First-principles data

HSE06+D3 gives BaAg$_2$Te$_2$ (barium silver telluride) [Pnma, #62] a volume of the unit cell (Z = 4) of 566.0 Å³ and a volume per atom of 28.30 Å³.

r2SCAN+rVV10 predicts that Hg$_3$ZnCl$_8$ (mercury zinc chloride) [R$\bar{3}$m, #166] has a volume of the unit cell (hexagonal axes, 36 atoms) of 879.1 Å³ and a volume per atom of 24.42 Å³.

GGA-PBEsol predicts that NaRu$_3$Si$_2$ (sodium ruthenium silicide) [P6/mmm, #191] has a unit-cell volume (6 atoms) of 95.03 Å³.

LAK gives tungsten phosphide [P$\bar{6}$m2, #187] a unit cell volume of 29.27 Å³, a number of atoms in the cell of 2 and a volume per atom of 14.63 Å³.

GGA-PBE predicts that ZrPt intermetallic [Cmcm, #63] has a volume of the unit cell (8 atoms) of 154.9 Å³ and a volume per atom of 19.36 Å³.

GGA-PBEsol predicts that KYZrO$_4$ (potassium yttrium zirconium oxide) [P$\bar{4}$2$_1$m, #113] has a volume of the unit cell of 418.6 Å³, a number of formula units Z of 4 and a volume per atom of 14.95 Å³.

r2SCAN meta-GGA predicts that ZrO2 [Pca21] has a unit cell volume of 136.9 Å³ and a number of atoms in the cell of 12.

PET-OMat-S (machine-learned potential) predicts that Ge$_8$Pb$_3$Si$_3$ [Cm, #8] has a conventional cell volume (28 atoms) of 736.6 Å³.